DFT results

Fe3K2O4 (Ibam, No. 72), start: HSE06
functional: spin-polarised G₀W₀@HSE06
onset of empty d states above E_C in HSE06-based G0W0: 0.76 eV

PbRb2O3 (Cmc21, No. 36)
functional: r2SCAN meta-GGA
highest linear electro-optical (Pockels) coefficient: 3.04 pm/V
(n³r)_max: 18.4 pm/V
max. EO figure of merit n³r/ε_r (ε_r parallel to the field): 2.19 pm/V

Al3PdSr2 (P-6m2, No. 187)
functional: r2SCAN meta-GGA
DOS near E_F (about ±0.4 eV): 0.597 states/eV per atom
maximum phonon frequency at Γ (simulation cell): 372.2 cm⁻¹

Hf2TiRh (P4/mmm)
functional: r2SCAN meta-GGA
absorptive part of the interband relative permittivity at 0.5 eV: 74
absorptive part of the interband relative permittivity at 0.75 eV: 59
absorptive part of the interband relative permittivity at 1 eV: 57
absorptive part of the interband relative permittivity at 1.25 eV: 46
absorptive part of the interband relative permittivity at 1.5 eV: 28
absorptive part of the interband relative permittivity at 2 eV: 17

W3Zr2Si4 (Pnma, No. 62)
functional: r2SCAN meta-GGA
Bader partial charge averaged over Zr sites: 1.49 e
Bader partial charge averaged over W sites: 0.10 e
Bader partial charge averaged over Si sites: -0.82 e

ordered Sn0.5Si3.5C (Cm, No. 8), (001) in-plane biaxial strain of +0.8%
functional: HSE06 hybrid DFT
remark: doubtful
theoretical bandgap: 0.3 eV

Ca2NF (I41/amd, No. 141)
functional: GGA-PBEsol
formation enthalpy: -2.1 eV/atom

Zr4HfSc3N8 (R-3m, No. 166)
functional: r2SCAN meta-GGA
Fermi-level DOS projected onto Sc 3d orbitals (per eV per Sc atom): 0.25
Fermi-level DOS projected onto Hf 5d orbitals (per eV per Hf atom): 0.29
Fermi-level DOS projected onto Zr 4d orbitals (per eV per Zr atom): 0.49
Fermi-level DOS projected onto N 2p orbitals (per eV per N atom): 0.085

Li3N (P6/mmm, No. 191)
functional: mBJ
E_onset (α = 10 μm⁻¹): 3.170 eV
reflectivity at 589 nm: 13.26 %
589 nm refractive index: 2.145
extinction coefficient κ (λ = 589 nm): 0.000
193 nm refractive index: 1.101
extinction coefficient κ (λ = 193 nm): 0.418
lab value: refractive index 2.12 (at 589 nm)

Al3GaPt4Sr2 (P-4m2, No. 115)
functional: r2SCAN meta-GGA
B_0: 105 GPa

InHgPS (R3m, No. 160)
functional: GGA-PBEsol
minimum optical phonon frequency ω_min at the Γ point (imaginary modes negative): 32.01 cm⁻¹

WLa3N5 (I4/mcm, No. 140)
functional: r²SCAN + SOC
remark: The undoped crystal's own electrons and holes change the coefficient by 10 μV/K or more up to 10¹⁸ per cm³ at 900 K, and the second set's often at heavier doping and lower temperature too. Those values hang on the gap, and on giving electrons and holes the same relaxation time. r2SCAN usually makes a gap too narrow. HSE06 gives these bands a gap of 1.57 eV
intrinsic carrier concentration at 600 K: 1.6e+16 cm⁻³
intrinsic carrier concentration at 900 K: 8.7e+17 cm⁻³

Al2RhRu (P4/mmm, No. 123)
functional: r2SCAN meta-GGA
absorptive part of the interband relative permittivity at 0.5 eV: 32
absorptive part of the interband relative permittivity at 0.75 eV: 23
absorptive part of the interband relative permittivity at 1 eV: 14
absorptive part of the interband relative permittivity at 1.25 eV: 10
absorptive part of the interband relative permittivity at 1.5 eV: 10
absorptive part of the interband relative permittivity at 2 eV: 11

CdO (P3m1, No. 156)
functional: HSE06 + SOC
intrinsic carrier concentration at 600 K: 1.6e+15 cm⁻³
intrinsic carrier concentration at 900 K: 9.3e+16 cm⁻³

Np2TlF8 (C2/m, No. 12)
functional: r²SCAN+U
N(E_F): 0.76 per eV per atom

GaB3N2P2, two-dimensional structure, in-plane uniaxial ε = +1%, ⊥ shortest lattice translation
functional: GFN1-xTB (tight binding)
strain energy: 0.959 meV per atom
uniaxial membrane stress (negative in compression): 1.469 N/m

Ba2YWO6 (P42/m)
functional: r²SCAN+U
average Bader volume of Ba: 22.8 Å³
average Bader volume of Y: 11.8 Å³
average Bader volume of W: 9.5 Å³
average Bader volume of O: 13.8 Å³

AgGa2AsSe2 (I-4m2), interstitial H, in the growth that favours it most
functional: r²SCAN+rVV10 with HSE06 band edges
remark: further charges may be stable
E_form (E_F at midgap): 1.49 eV

Li3BS3 (Pnma, No. 62), 600 K
functional: r2SCAN meta-GGA
κ_L ∥ a (within one 100 nm grain): 1.4 W/(m·K)
lattice contribution to the thermal conductivity along b within one grain of size 100 nm: 1.2 W/(m·K)
intragranular κ_lat along the c axis (grain size 100 nm): 1.3 W/(m·K)

TaSb3O8 (Pc, No. 7)
functional: r2SCAN meta-GGA
ρ_calc: 6.99 g/cm³
energy relative to competing phases: -1 meV per atom
crystal binding energy relative to isolated atoms: 5.12 eV/atom

CdSnAs2(110) covered by Au(111)
functional: r²SCAN+rVV10
shortest film–substrate distance: 2.52 Å
interface dipole: 0.688 eV

C15H12ClN3O4 (Cc)
functional: r²SCAN+rVV10
electron effective mass at 19° from the c axis: 5.6 m0
conduction-band effective mass 19° off the bc-plane normal: 30 m0

LaCrO4 (P21/c)
functional: r²SCAN+U
C11: 238 GPa
C12: 59.5 GPa
C13: 63.9 GPa
C22: 182 GPa
C23: 67.9 GPa
C33: 162 GPa

Co2EuAs2 (I4/mmm, No. 139)
functional: r2SCAN meta-GGA
modulus of the cobalt nuclear quadrupole coupling e²Qq/h: 26.4 MHz
highest Co NQR frequency: 5.65 MHz
principal component of the electric field gradient at the arsenic site: 12.3 ×10²¹ V/m²
EFG asymmetry (As): 0.00
modulus of the arsenic nuclear quadrupole coupling e²Qq/h: 92.6 MHz
highest As NQR frequency: 46.3 MHz